Zr<sub>3</sub>PtS (space group Cmcm) by r²SCAN => hyperbolic bandwidth 0.00 eV, avg. Im ε<sub>inter</sub> for λ from 800 to 2500 nm 37
LaSc<sub>4</sub> (space group I4/mmm), ε_[001] = -1.2%, uniaxial by GGA-PBEsol (remark: without LO-TO splitting) => highest phonon wavenumber at q = 0 (without LO–TO splitting) 205 1/cm
LaWO<sub>4</sub> (space group C2/c) by GGA-PBEsol => mean atomic volume 13.4 Å3/atom
Cs<sub>2</sub>RbCmF<sub>6</sub> (space group Fm-3m) by r²SCAN => CBM effective mass 0.48 m_0
BiMg2O2(PO4) (space group Cmcm), electrons by HSE06 with spin–orbit coupling => max. power factor/τ (T = 300 K) 11 ×10¹⁰ W/(m K² s), max. power factor/τ (T = 600 K) 21 ×10¹⁰ W/(m K² s), max. power factor/τ (T = 900 K) 27 ×10¹⁰ W/(m K² s)
PtLi<sub>2</sub>In (space group P4/mmm) by MACE-MPA-0 (machine-learned potential) => compression modulus 61 GPa
brannerite-type cadmium metavanadate, cadmium antisite on the vanadium site by r2SCAN with HSE06 band edges => FWHM at 300 K of the luminescence from hole capture by a centre of charge -3 0.45 eV
Na<sub>2</sub>H<sub>4</sub>Te<sub>2</sub>O<sub>7</sub> (space group P-1) by r²SCAN => convex hull distance ΔE<sub>hull</sub> 0.0 meV/atom, cohesive energy of the solid 3.69 eV per atom, density ρ 3.56 g/cm^3, energy of formation including the spin-orbit interaction -1.293 eV per atom
lithium dihydrogen arsenate (LiH<sub>2</sub>AsO<sub>4</sub>) (space group Pna2<sub>1</sub>), electron carriers by r2SCAN with spin–orbit coupling => max. power factor/τ (T = 300 K) 3.2 ×10¹⁰ W/(m K² s), max. power factor/τ (T = 600 K) 8.7 ×10¹⁰ W/(m K² s), max. power factor/τ (T = 900 K) 16 ×10¹⁰ W/(m K² s)
Hf<sub>3</sub>Cu<sub>4</sub>Si<sub>4</sub> (space group Immm) by r²SCAN => 5d-projected local density of states at the Fermi level per eV per hafnium atom 0.60, 3d-projected local density of states at the Fermi level per eV per copper atom 0.084, 3p-projected local density of states at the Fermi level per eV per silicon atom 0.12
La<sub>2</sub>Ru<sub>2</sub>Sn<sub>2</sub>N (space group C2/m) by r²SCAN => elastic constant C<sub>44</sub> 63.7 GPa, elastic constant C<sub>55</sub> 32.8 GPa, elastic constant C<sub>66</sub> 39.1 GPa, elastic constant C<sub>15</sub> 7.1 GPa, elastic constant C<sub>25</sub> 5.6 GPa, elastic constant C<sub>35</sub> -9.6 GPa
cadmium selenide (CdSe) (space group R3m), p-type carriers by r2SCAN with spin–orbit coupling (remark: The undoped crystal's own electrons and holes change the coefficient by 10 μV/K or more up to 10¹⁸ per cm³ at 900 K, and the second set's often at heavier doping and lower temperature too. Those values hang on the gap, and on giving electrons and holes the same relaxation time. r2SCAN usually makes a gap too narrow. HSE06 gives these bands a gap of 1.44 eV) => Seebeck coefficient α for a doping density of 1e+18/cm³ at 600 K 609 μV/K, Seebeck coefficient α for a doping density of 1e+19/cm³ at 600 K 412 μV/K, Seebeck coefficient α for a doping density of 1e+20/cm³ at 600 K 221 μV/K, Seebeck coefficient α for a doping density of 1e+21/cm³ at 600 K 83 μV/K